Computed values

PBEsol+DMFT gives Zr₂VFe₃ (R3̄m, #166) an electronic heat capacity coefficient γ of 51.264 mJ/(mol K²). r2SCAN gives Yb₂RuH₆ (Fm3̄m, #225) an energy above hull of 0.0 meV/atom, a cohesive energy of 3.40 eV/atom, a states at Fermi level of 0.32 per eV per atom, an unenhanced Sommerfeld coefficient of 6.84 mJ/(mol K²), a density of 8.32 g/cm³ and a formation energy with spin-orbit coupling of -0.682 eV/atom. Measurements on it find a density of 7.68 g/cm³ (H6RuSr2 type). r2SCAN predicts that C-type Lu₂O₃ has a vibrational entropy (50 K) of 8.5 J/(mol K), a vibrational entropy (100 K) of 30.0 J/(mol K), a vibrational entropy (200 K) of 73.5 J/(mol K), a vibrational entropy (298 K) of 110.5 J/(mol K), a vibrational entropy (600 K) of 187.5 J/(mol K) and a vibrational entropy (1000 K) of 249.0 J/(mol K). Experiment gives it a standard entropy of 109.9 J/(mol K) (cubic, 298.15 K). r2SCAN predicts that Ta₂Nb₃O₁₂ (Pbcn, #60) has an energy above hull of 98 meV/atom, a cohesive energy of 6.94 eV/atom, a states at Fermi level of 0.32 per eV per atom, an unenhanced Sommerfeld coefficient of 12.6 mJ/(mol K²), a density of 4.46 g/cm³ and a formation energy with spin-orbit coupling of -2.860 eV/atom. r2SCAN predicts that CaLaPd₄In₂ (P6̄m2, #187) has an energy above hull of 14 meV/atom, a cohesive energy of 4.19 eV/atom, a states at Fermi level of 0.51 per eV per atom, an unenhanced Sommerfeld coefficient of 9.60 mJ/(mol K²) and a density of 8.10 g/cm³. r2SCAN gives La₁₀Ge₄N₃ (I4/mmm, #139) an energy above hull of 43 meV/atom, a cohesive energy of 5.11 eV/atom, a states at Fermi level of 0.60 per eV per atom, an unenhanced Sommerfeld coefficient of 24.0 mJ/(mol K²) and a density of 6.40 g/cm³. r2SCAN predicts that CaRuRhAs₂ (I4̄m2, #119) has an energy above hull of 4 meV/atom, a cohesive energy of 4.72 eV/atom, a states at Fermi level of 0.38 per eV per atom, an unenhanced Sommerfeld coefficient of 4.45 mJ/(mol K²) and a density of 7.06 g/cm³. r2SCAN gives AuGeSiP₃ (Cm, #8) a vibrational entropy (50 K) of 22.8 J/(mol K), a vibrational entropy (100 K) of 56.4 J/(mol K), a vibrational entropy (200 K) of 118.8 J/(mol K), a vibrational entropy (298 K) of 166.8 J/(mol K), a vibrational entropy (600 K) of 263.4 J/(mol K) and a vibrational entropy (1000 K) of 337.8 J/(mol K). r²SCAN+rVV10 gives MgSb (Pbca, #61) an isochoric heat capacity (50 K) of 17.8 J/(mol K), an isochoric heat capacity (100 K) of 33.2 J/(mol K), an isochoric heat capacity (200 K) of 44.2 J/(mol K), an isochoric heat capacity (298 K) of 47.2 J/(mol K), an isochoric heat capacity (600 K) of 49.2 J/(mol K) and an isochoric heat capacity (1000 K) of 49.6 J/(mol K). r2SCAN gives Ba2Rh2Ga3 (C2/m) an energy above hull of 64 meV/atom, a cohesive energy of 3.96 eV/atom, a states at Fermi level of 0.47 per eV per atom, an unenhanced Sommerfeld coefficient of 7.70 mJ/(mol K²) and a density of 7.11 g/cm³. PBEsol+DMFT gives the (101) surface of V₄SiSb₂ (I4/mcm, #140) (4.2 Å film) an electronic heat capacity coefficient γ of 19.439 mJ/(mol K²). r2SCAN gives Ba₂Ca₂Mg₃ (Cmmm, #65) an energy above hull of 95 meV/atom, a cohesive energy of 1.90 eV/atom, a states at Fermi level of 0.79 per eV per atom, an unenhanced Sommerfeld coefficient of 13.02 mJ/(mol K²) and a density of 2.57 g/cm³.